Computed values

formula, symmetry, functional, remark, result
monoclinic In3V2Nb, C2/m, HSE06 hybrid DFT, -, frequency of the lowest Γ-point optical mode (negative values denote imaginary frequencies) 109.5 cm^-1
La2NiPt3Ge4, P-4m2, r2SCAN meta-GGA, -, La 5d partial density of states at the Fermi level per eV per La atom 0.74; La 4f partial density of states at the Fermi level per eV per La atom 0.099; Ni 3d partial density of states at the Fermi level per eV per Ni atom 0.95; Pt 5d partial density of states at the Fermi level per eV per Pt atom 0.32; Ge 4s partial density of states at the Fermi level per eV per Ge atom 0.064; Ge 4p partial density of states at the Fermi level per eV per Ge atom 0.40
Ca2Ru5B4, Fmmm, r2SCAN meta-GGA, -, d(log moment)/d(log volume) 1.44; bulk modulus (K) 168 GPa
tetragonal Al5ScN6, P-4m2, MS1, -, mean atomic volume 11.1 Å3/atom
Rh2RuIrSe8, P2/m, r2SCAN meta-GGA, -, Rh 4d partial density of states at the Fermi level per eV per Rh atom 0.87; Ru 4d partial density of states at the Fermi level per eV per Ru atom 0.70; Ir 5d partial density of states at the Fermi level per eV per Ir atom 0.64; Se 4p partial density of states at the Fermi level per eV per Se atom 0.52
tetragonal Ga2Ir2NiCoTi2, P-4m2, r2SCAN meta-GGA, -, compression modulus 211 GPa
rhombohedral GaInP2, R3m, optB88-vdW, -, mean atomic volume 24.1 Å3/atom
AgInSe2(110) [I-42d] covered by CdGeAs2(110) [I-42d], -, HSE06 hybrid DFT, not checked against measurements, valence band offset ΔEv (positive if lower in AgInSe2) 0.52 eV; conduction band offset ΔEc (positive if lower in AgInSe2) 0.09 eV